Crystal, Space group, System, Theory, Remark, Result, measured
W(110) on Al2SiO5(101) (andalusite structure), -, -, r²SCAN+rVV10, -, interlayer distance at the interface 1.81 Å, -
Ag2B, "P63/mmc, No. 194", -, r²SCAN, -, density of electronic states g(E) within roughly 0.4 eV on either side of the Fermi level 0.336 states/eV per atom, -
Ta4CoAl, "P4/mcc, No. 124", -, r²SCAN, -, EFG Vzz (Ta) 11.3 ×10²¹ V/m²; electric field gradient asymmetry η at the tantalum nucleus 0.14; abs(CQ) for Ta 863 MHz; max. NQR freq. (Ta) 185 MHz; EFG Vzz (Co) 2.94 ×10²¹ V/m²; electric field gradient asymmetry η at the cobalt nucleus 0.00, -
Ca2GeO4, "Fddd, No. 70", -, r²SCAN shifted to the HSE06 gap, -, "photon energy hν at the 1 per micron onset of direct absorption 5.64 eV; calculated absorption onset relative to the band gap 0.24 eV; photon energy hν at the 10 per micron onset of direct absorption 6.49 eV; linear absorption coefficient (direct transitions, 589 nm) 0.00 per μm; ideal solar conversion efficiency of a 0.5 micron thick PV cell without phonon-assisted absorption 0.0 %", -
FeRhPt2, "Cmmm, No. 65", -, r²SCAN, -, real dielectric function ε1(633 nm) -17; imaginary part of the dielectric function at 633 nm 31, -
Ni6AuZnN2, "Fm-3m, No. 225", -, r²SCAN, -, bulk elastic modulus 223 GPa, -
SnSeS, "P63mc, No. 186", evaluated at temperature T = 300 K, r²SCAN+rVV10, -, frequency at 50% cumulative lattice thermal conductivity 49 1/cm; frequency at 90% cumulative lattice thermal conductivity 109 1/cm, -
K3TlSc2O6, "C2/m, No. 12", -, r²SCAN, -, mean Bader charge on potassium atoms 0.81 e; mean Bader charge on thallium atoms 1.48 e; mean Bader charge on scandium atoms 2.08 e; mean Bader charge on oxygen atoms -1.35 e, -
Cr2FeCo9N3, "P-3m1, No. 164", -, SevenNet-l3i5 (machine-learned potential), -, average volume per atom 10.3 A^3/atom, -
(001)-oriented Sc4Rh3Sn surface, "Amm2, No. 38", -, RPBE, "on the second side of (001), next to Rh and Sc, at a higher saddle than the lowest, with the bond at 1.85 Å", RPBE transition-state energy for N2 dissociation 0.99 eV, -
PbBiVO5, "C2/m, No. 12", -, r²SCAN + SOC, -, hole-band spin splitting 0.00 meV; spin-splitting coefficient αVB 0.00 eV Å; spin splitting ΔCB 0.00 meV; CB spin-splitting coefficient α 0.00 eV Å, -
La2PtAuAl6, "P4mm, No. 99", -, PBEsol + SOC, -, Tc (μ* = 0.10) 0.41 K; Tc (μ* = 0.16) 0.00 K, -
Ca8Cu2Al, "C2/m, No. 12", -, r²SCAN, -, abs(CQ) for Al 1.01 MHz; max. NQR freq. (Al) 0.301 MHz, -
LaCo2Zn, "Pmma, No. 51", -, r²SCAN + SOC, -, Zn orbital magnetic moment (spin quantization axis along a) -0.002 μ_B; orbital magnetic moment of zinc with spins along the b axis -0.001 μ_B, -
BaMg2Ge2, "I4/mmm, No. 139", -, r²SCAN, -, ρ (I ∥ a) at 300 K 69 uOhm cm; ρc(300 K) 60 uOhm cm, -
VS4At, "P-1, No. 2", -, r²SCAN, -, asymptotic Curie temperature -363 K, -
Imm2 Cu2GeTe3(010) grown on Fm-3m BaTe(100), -, -, r²SCAN+rVV10, -, shortest nearest-neighbor distance across the interface 2.64 Å; interface dipole barrier 1.02 eV, -
Mg3Y3PtSi2, "P-62m, No. 189", -, PET-OMat-S (machine-learned potential), -, G_Hill 52.59 GPa; E_Hill 128.7 GPa; second-order elastic constant C11 141.0 GPa; second-order elastic constant C12 34.98 GPa; second-order elastic constant C13 54.12 GPa; second-order elastic constant C33 128.9 GPa, -
Ba2Mg12Ga7, "P-3, No. 147", -, r²SCAN, -, elastic stiffness C15 -4.9 GPa, -
KCu4P3, R-3m, -, r²SCAN, -, lowest Γ-point phonon frequency excluding acoustic modes (imaginary reported as negative) 68.34 1/cm, -
FeB-type TiSi, Pnma, -, r²SCAN-L, -, E_form -0.71 eV/atom, formation enthalpy -159 kJ/mol
Rb2NaUBr6, P21/c, -, r²SCAN+U, -, ΔE to next VB (same spin) 0.00 eV; absolute energy difference between the majority- and minority-spin VBMs 2.58 eV, -
LaCoIn2Te, "P4/mmm, No. 123", -, r²SCAN+rVV10, -, occupation n_5s per In atom 1.3; band center ε_5s − EF of occupied In states -5.00 eV; occupation n_5p per In atom 1.8; occupation n_5s per Te atom 1.7; band center ε_5s − EF of occupied Te states -11.17 eV; occupation n_5p per Te atom 4.4, -
SrCa2O3, "Immm, No. 71", -, r²SCAN, -, average volume per atom 14.9 A^3/atom, -
TaNb3Zn8, "P3m1, No. 156", -, r²SCAN, -, real dielectric function ε1(633 nm) -3.9; imaginary part of the dielectric function at 633 nm 20, -
LaPt4Ga, "P-6m2, No. 187", -, r²SCAN, -, E_form -0.90 eV/atom, -
CaMg2AsP, "P3m1, No. 156", evaluated at temperature T = 300 K, r²SCAN, -, median phonon MFP for thermal transport 27 nm; κ-weighted median phonon speed 3.1 km s⁻¹; median phonon scattering time for heat-carrying modes 8.3 ps, -
LaMnAsO6, P312, -, r²SCAN, -, crystallographic density Dx 5.50 g/cm3; energy relative to competing phases 31 meV per atom; cohesive energy 5.39 eV/atom, -
CsSrNbS4, "P21/m, No. 11", -, r²SCAN+rVV10, -, splitting of the top two valence bands 0.01 eV, -
DyCr2Si2, "I4/mmm, No. 139", -, r²SCAN, -, "plasma frequency ωp 3.09 eV; vF,rms 3.72 ×10⁵ m/s; interconnect figure of merit ρλ 21.0 ×10⁻¹⁶ Ω m²; ωp,min 2.65 eV; ħω_p (max) 3.28 eV; ρλ along the most favorable axis 19.2 ×10⁻¹⁶ Ω m²", -
SrHoInCl6, P-31c, -, r²SCAN+rVV10 shifted to the HSE06 gap, -, RI (long-wavelength limit) 1.78; optical dielectric constant 3.16; index of refraction at 589 nm 1.82; Δn(λ → ∞) 0.022; optical birefringence at 589 nm 0.021; Abbe value 25, -
(110)-oriented Ir3Rh5 surface, "P4/mmm, No. 123", film thickness 5.7 Å, optB88-vdW, doubtful: it includes the strain energy of another functional's geometry, surface formation energy 2.82 J/m2, -